First-principles data

With DFT (r2SCAN), we obtain for Sc2FeSn2 intermetallic [C2/m, No. 12] a Sc 3d projected DOS at the Fermi level (states/eV per Sc atom) of 0.68, a Fe 3d projected DOS at the Fermi level (states/eV per Fe atom) of 0.60, a Sn 5s projected DOS at the Fermi level (states/eV per Sn atom) of 0.010 and a Sn 5p projected DOS at the Fermi level (states/eV per Sn atom) of 0.15.